First-principles data

GdCoGa₅ (space group P4/mmm, tetragonal) was studied in r2SCAN, where its unit-cell volume (Z = 1) equals 119.7 Å³ and its volume per atom equals 17.10 Å³. SnAs₂S₂Te₂ (space group I-4m2, tetragonal) was studied in PET-OMAD-S (machine-learned potential), where its unit-cell volume equals 340.2 Å³, its number of atoms in the cell equals 14 and its volume per atom equals 24.30 Å³. Nb₂AlN (space group P6₃/mmc, hexagonal) was studied in r2SCAN-L, where its unit-cell volume (Z = 2) equals 111.6 Å³ and its volume per atom equals 13.95 Å³. TiAsH (space group P-6m2, hexagonal) was studied in r2SCAN, where its unit-cell volume (Z = 1) equals 34.98 Å³. Cs₆H₄IBr (space group C2/m, monoclinic) was studied in PBEsol, where its unit-cell volume equals 891.6 Å³, its number of formula units Z equals 2 and its volume per atom equals 37.15 Å³. RbHf4Cl5 (space group P2/c) was studied in r2SCAN+rVV10, where its unit-cell volume equals 481.0 Å³, its number of atoms in the cell equals 20 and its volume per atom equals 24.05 Å³. Within PBEsol, ScPt₄In₃ (space group C2/m, monoclinic) is found to have a unit-cell volume (Z = 2) of 281.2 Å³. InGaS₃ (space group R32, rhombohedral) was studied in LDA, where its unit-cell volume (hexagonal axes) equals 586.5 Å³ and its number of atoms in the cell equals 30. Nb2Ag2Hg7Pb5S4 (space group P-3m1) was studied in r2SCAN, where its unit-cell volume equals 481.2 Å³ and its number of atoms in the cell equals 20. La2Mn2I (space group P-6m2) was studied in PET-OMat-S (machine-learned potential), where its unit-cell volume equals 135.5 Å³ and its number of atoms in the cell equals 5. Within r2SCAN, PtAu14Sn (space group Amm2) is found to have a unit-cell volume of 564.8 Å³, a number of formula units Z of 2 and a volume per atom of 17.65 Å³. Within MS0, InGa3As2Sb2 (space group Amm2) is found to have a unit-cell volume (16 atoms) of 437.9 Å³.